| Compound | Space group | Theory | Result |
|---|---|---|---|
| V$_{2}$Ni$_{8}$Pd | P$\bar{1}$, No. 2 | r²SCAN | vanadium 3d density of states at the Fermi energy per eV per vanadium atom 0.92; nickel 3d density of states at the Fermi energy per eV per nickel atom 0.75; palladium 4d density of states at the Fermi energy per eV per palladium atom 0.49 |
| Y$_{2}$Mg$_{2}$Pd$_{3}$ | C2/m, No. 12 | r²SCAN | yttrium 4d density of states at the Fermi energy per eV per yttrium atom 1.00; palladium 4d density of states at the Fermi energy per eV per palladium atom 0.13 |
| Ta$_{5}$Mn | P4/mmm, No. 123 | r²SCAN | tantalum 5d density of states at the Fermi energy per eV per tantalum atom 0.71; manganese 3d density of states at the Fermi energy per eV per manganese atom 0.49 |
| La$_{4}$Sn$_{2}$As | I$\bar{4}$2d, No. 122 | r²SCAN | lanthanum 5d density of states at the Fermi energy per eV per lanthanum atom 1.08; lanthanum 4f density of states at the Fermi energy per eV per lanthanum atom 0.089; tin 5s density of states at the Fermi energy per eV per tin atom 0.008; tin 5p density of states at the Fermi energy per eV per tin atom 0.15; arsenic 4s density of states at the Fermi energy per eV per arsenic atom 0.008; arsenic 4p density of states at the Fermi energy per eV per arsenic atom 0.082 |
| Ag4Mg2F9 | C2/c | r²SCAN | silver 4d density of states at the Fermi energy per eV per silver atom 1.14; fluorine 2p density of states at the Fermi energy per eV per fluorine atom 0.20 |
| Sn$_{4}$PSe$_{3}$ | P2/c, No. 13 | r²SCAN+rVV10 | tin 5s density of states at the Fermi energy per eV per tin atom 0.17; tin 5p density of states at the Fermi energy per eV per tin atom 0.17; phosphorus 3p density of states at the Fermi energy per eV per phosphorus atom 0.40; selenium 4p density of states at the Fermi energy per eV per selenium atom 0.27 |
| La$_{5}$Ir$_{2}$Ge$_{5}$ | C2/m, No. 12 | r²SCAN | lanthanum 5d density of states at the Fermi energy per eV per lanthanum atom 0.51; lanthanum 4f density of states at the Fermi energy per eV per lanthanum atom 0.072; iridium 5d density of states at the Fermi energy per eV per iridium atom 0.41; germanium 4s density of states at the Fermi energy per eV per germanium atom 0.023; germanium 4p density of states at the Fermi energy per eV per germanium atom 0.37 |
| V$_{2}$Mn$_{21}$C$_{6}$ | P1, No. 1 | r²SCAN | vanadium 3d density of states at the Fermi energy per eV per vanadium atom 0.28; manganese 3d density of states at the Fermi energy per eV per manganese atom 0.56; carbon 2p density of states at the Fermi energy per eV per carbon atom 0.087 |
| Zr$_{2}$MnIr$_{4}$Si$_{3}$ | P$\bar{4}$m2, No. 115 | r²SCAN | zirconium 4d density of states at the Fermi energy per eV per zirconium atom 0.89; manganese 3d density of states at the Fermi energy per eV per manganese atom 0.42; iridium 5d density of states at the Fermi energy per eV per iridium atom 0.26; silicon 3p density of states at the Fermi energy per eV per silicon atom 0.28 |
| Cu$_{3}$Mn$_{4}$ThO$_{12}$ | Im$\bar{3}$, No. 204 | r²SCAN+U | copper 3d density of states at the Fermi energy per eV per copper atom 0.10; manganese 3d density of states at the Fermi energy per eV per manganese atom 0.49; thorium 6d density of states at the Fermi energy per eV per thorium atom 0.012; thorium 5f density of states at the Fermi energy per eV per thorium atom 0.008; oxygen 2p density of states at the Fermi energy per eV per oxygen atom 0.11 |
| Np$_{2}$Tc$_{3}$Si$_{4}$ | P2$_{1}$/c, No. 14 | r²SCAN | neptunium 6d density of states at the Fermi energy per eV per neptunium atom 0.29; neptunium 5f density of states at the Fermi energy per eV per neptunium atom 0.77; technetium 4d density of states at the Fermi energy per eV per technetium atom 0.68; silicon 3p density of states at the Fermi energy per eV per silicon atom 0.13 |
| Ba$_{2}$MgAu$_{3}$In$_{4}$ | P$\bar{4}$m2, No. 115 | r²SCAN | barium 5d density of states at the Fermi energy per eV per barium atom 0.71; gold 5d density of states at the Fermi energy per eV per gold atom 0.10; indium 5s density of states at the Fermi energy per eV per indium atom 0.053; indium 5p density of states at the Fermi energy per eV per indium atom 0.80 |
| Zr$_{2}$Si | I4/mcm, No. 140 | r²SCAN | zirconium 4d density of states at the Fermi energy per eV per zirconium atom 0.54; silicon 3p density of states at the Fermi energy per eV per silicon atom 0.093 |
| SrPt$_{2}$Cu$_{3}$ | P6/mmm, No. 191 | r²SCAN | strontium 4d density of states at the Fermi energy per eV per strontium atom 0.23; platinum 5d density of states at the Fermi energy per eV per platinum atom 0.25; copper 3d density of states at the Fermi energy per eV per copper atom 0.11 |
| BaAg2ZnIn | Imm2 | r²SCAN | barium 5d density of states at the Fermi energy per eV per barium atom 0.55; silver 4d density of states at the Fermi energy per eV per silver atom 0.048; zinc 3d density of states at the Fermi energy per eV per zinc atom 0.008; indium 5s density of states at the Fermi energy per eV per indium atom 0.052; indium 5p density of states at the Fermi energy per eV per indium atom 0.99 |
| P2Te | C2/m | r²SCAN+rVV10 | phosphorus 3p density of states at the Fermi energy per eV per phosphorus atom 0.14; tellurium 5s density of states at the Fermi energy per eV per tellurium atom 0.012; tellurium 5p density of states at the Fermi energy per eV per tellurium atom 0.59 |